First-principles data

| compound | symmetry | theory | cohesive energy by AFQMC [eV per atom] | share of the cohesive energy that comes from correlation [%] |
|---|---|---|---|---|
| BeGeN2 | Pna21, orthorhombic | AFQMC on cohesion (with the RPA's size correction) | 5.11 | 40 |